* Sc2TaNbGe2 (P-4m2): optB86b-vdW unit cell volume 113.3 Å³, number of formula units Z 1
* AgIn2Ni3 (I4mm, no. 107): PBE unit cell volume (Z = 2) 197.6 Å³
* rock-salt InAs (Fm-3m): PBEsol unit cell volume (8 atoms) 180.6 Å³
* defect chalcopyrite Ga2HgS4 (I-4, no. 82): r²SCAN unit cell volume (14 atoms) 320.2 Å³
* HgPbSeTe (P4mm, no. 99): PBEsol unit cell volume 226.0 Å³, number of atoms in the cell 8
* B1 NSc: PBE unit cell volume 91.79 Å³, number of atoms in the cell 8
* Al2GaO6Ti (R3, no. 146): PBEsol unit cell volume (hexagonal axes, 30 atoms) 281.6 Å³
* N5Nb4Ta (I4/mmm, no. 139): PBEsol unit cell volume 210.5 Å³, number of formula units Z 2, volume per atom 10.52 Å³
* C3MoSi2 (I-4m2, no. 119): PBEsol unit cell volume 134.2 Å³, number of formula units Z 2
* As6Ga4In3P (Cm, no. 8): GFN1-xTB (tight binding) unit cell volume (28 atoms) 682.7 Å³
* Cu3Nb4 (P6/mmm, no. 191): LDA unit cell volume (Z = 1) 101.7 Å³, volume per atom 14.53 Å³
* CoNi3Y2 (R-3m, no. 166): r²SCAN unit cell volume (hexagonal axes) 273.8 Å³, number of formula units Z 3
* AcO4Ta (P2_1/c, no. 14): r²SCAN unit cell volume (Z = 4) 383.3 Å³, volume per atom 15.97 Å³
* GeS3Tl3 (C2/m, no. 12): vdW-DF3-opt2 unit cell volume 938.0 Å³, number of formula units Z 4, volume per atom 33.50 Å³
* Er2In2S (R-3m, no. 166): SevenNet-l3i5 (machine-learned potential) unit cell volume (hexagonal axes, 15 atoms) 384.4 Å³, volume per atom 25.63 Å³
* GeTa2V3 (R-3m, no. 166): MACE-MPA-0 (machine-learned potential) unit cell volume (hexagonal axes) 271.6 Å³, number of formula units Z 3
* In2Se4Zn (R3m, no. 160): SevenNet-0+D3(BJ) (machine-learned potential) unit cell volume (hexagonal axes, 21 atoms) 554.5 Å³, volume per atom 26.41 Å³
* Al2NiZr (Cmcm, no. 63): r²SCAN unit cell volume (16 atoms) 250.2 Å³, volume per atom 15.64 Å³
* CoCr4MnSe8 (F-43m, no. 216): PBEsol (remark: not the ground state) unit cell volume (Z = 4) 1096 Å³
* AlGeMo (P3_212, no. 153): r2SCAN+rVV10 unit cell volume (9 atoms) 133.9 Å³
* Ruddlesden-Popper Sr2HfO4 (I4/mmm): SCAN unit cell volume 210.5 Å³, number of atoms in the cell 14
* HfNbC2 (Pmmn): PBEsol unit cell volume (Z = 2) 92.59 Å³, volume per atom 11.57 Å³
* Ir2Si2Sr (I4/mmm, no. 139): r2SCAN+SOC unit cell volume (Z = 2) 178.0 Å³
* CaO6V2 (C2/m, no. 12): PET-OMAD-S (machine-learned potential) unit cell volume 259.4 Å³, number of atoms in the cell 18
* YCm5N6 (C2/m, no. 12): r²SCAN unit cell volume 378.0 Å³, number of atoms in the cell 24, volume per atom 15.75 Å³
* Al3CuNiRu (P4mm, no. 99): PBEsol unit cell volume (Z = 1) 75.98 Å³, volume per atom 12.66 Å³
* CuRb2S4V (Fddd, no. 70): MS2 unit cell volume 1711 Å³, number of formula units Z 8
* AlGaLaPd (R3m, no. 160): PBEsol unit cell volume (hexagonal axes) 253.0 Å³, number of formula units Z 3
* C6Na2Ni2O15 (R-3c, no. 167): r2SCAN+U unit cell volume (hexagonal axes, 150 atoms) 1760 Å³, volume per atom 11.73 Å³
* InN: r²SCAN unit cell volume (4 atoms) 62.36 Å³
* AgFe2I8Tl (C2/m, no. 12): r2SCAN+U+rVV10 unit cell volume 951.1 Å³, number of atoms in the cell 24
* post-perovskite MgGeO3 (Cmcm): r²SCAN unit cell volume (20 atoms) 182.0 Å³